Calculated properties

We ran r2SCAN+rVV10 on Zr3NbO(310) (Pm-3m) and found that its surface formation energy is 2.15 J m-2. When the (001) surface of LaTa3O9 (Pnma) (ending in 2 Ta over O) is calculated with r2SCAN, the surface formation energy is 1.51 J m-2. We ran r2SCAN on RuSbS(100) (P21/c) (Sb-terminated, with Ru beneath) and found that its surface formation energy is 1.18 J m-2. When BaCaZn(010) (Cmcm) is calculated with r2SCAN+rVV10, the surface formation energy is 0.35 J m-2. We ran SG4 on LaRu2SiAs(100) (I4mm) (6.3 Å thick layer) (remark: doubtful: it includes the strain energy of another functional's geometry) and found that its surface formation energy is 2.10 J m-2. When the (010) surface of BiAlTe3 (P21/m) (12.4 Å film) is calculated with PBEsol, the surface formation energy is 0.19 J m-2. When the (001) face of perovskite sodium uranate(V) (terminated by 2 O, with O beneath) is calculated with r2SCAN+U, the surface formation energy is 1.09 J m-2. When the (10-10) surface of ZrTiInN (P-3m1) (ending in In (out of ZrTiIn) over ZrTi (out of ZrTiIn) and 2 N) is calculated with r2SCAN, the surface formation energy is 1.43 J m-2. When Ba4Os3O12(10-17) (R-3m) is calculated with r2SCAN, the surface formation energy is 0.71 J m-2. When Ti2Pd3(001) (Cmcm) (Ti2Pd3-terminated, with Ti2Pd3 beneath) is calculated with r2SCAN, the surface formation energy is 1.68 J m-2. When the (10-11) surface of Ni2AuIn4 (R-3m) (3.6 Å film) is calculated with PBEsol, the surface formation energy is 0.87 J m-2. We ran PBEsol on Ca5CuPb3(0001) (P63/mcm) and found that its surface formation energy is 0.66 J m-2. When Na3La8CuNb4O24(111) (P-1) is calculated with r2SCAN (remark: may be polar), the surface formation energy is 1.04 J m-2. When Ru2Zn3Sn2(001) (Pnma) (Sn-terminated, with Zn beneath) is calculated with r2SCAN, the surface formation energy is 1.36 J m-2. When Nb5Se4(100) (I4/m) (Se-terminated, with Nb beneath) is calculated with r2SCAN, the surface formation energy is 0.65 J m-2. When bcc iron(110) (5.9 Å thick layer) is calculated with PET-OMat-S (machine-learned potential), the surface formation energy is 2.59 J m-2. Measurements on Fe (α (bcc), Im-3m) find a mean surface energy of 2.2 J/m². When the (111) surface of B2 ScRh (Pm-3m) is calculated with r2SCAN, the surface formation energy is 2.01 J m-2. When Sc3Co8Sn(01-12) (P3m1) is calculated with r2SCAN, the surface formation energy is 1.93 J m-2. We ran r2SCAN on LiSi2P3(010) (Cmc21) and found that its surface formation energy is 0.67 J m-2. We ran r2SCAN on the (101) surface of LaCuOSe (P4/nmm) and found that its surface formation energy is 0.74 J m-2. We ran r2SCAN+rVV10 on the (310) surface of MgAgBi (F-43m) and found that its surface formation energy is 0.76 J m-2. When CdSiBi2(110) (I-42d) is calculated with r2SCAN+rVV10, the surface formation energy is 0.48 J m-2. We ran r2SCAN+rVV10 on the (001) surface of ZnSiSb2 (I-42d) (ending in half a plane of Sb over ZnSi) and found that its surface formation energy is 0.89 J m-2. When MnFe6(10-11) (P-6m2) is calculated with r2SCAN, the surface formation energy is 2.04 J m-2. When AuInTe2(102) (I-42d) is calculated with r2SCAN, the surface formation energy is 0.25 J m-2. We ran HISS+SOC on CaIrO3-type magnesium metagermanate(110) (8.1 Å thick layer) (remark: doubtful: it includes the strain energy of another functional's geometry) and found that its surface formation energy is 1.60 J m-2. We ran r2SCAN on the (001) surface of VCo3Pd2 (C2/m) and found that its surface formation energy is 1.64 J m-2. When the (110) face of MnMoO4 (manganese molybdate) (C2/m) is calculated with r2SCAN+U, the surface formation energy is 0.38 J m-2. We ran r2SCAN+rVV10 on InSn2Br5(001) (I4/mcm) and found that its surface formation energy is 0.19 J m-2. We ran r2SCAN+rVV10 on Hg2Cd2TeSe3(101) (C2) and found that its surface formation energy is 0.43 J m-2. We ran r2SCAN on the (201) face of SrZrF6 (strontium hexafluorozirconate) (Cmme) and found that its surface formation energy is 0.46 J m-2. We ran r2SCAN on SrPtIn2(010) (Cmcm) (Sr-terminated, with 2 In beneath) and found that its surface formation energy is 0.71 J m-2.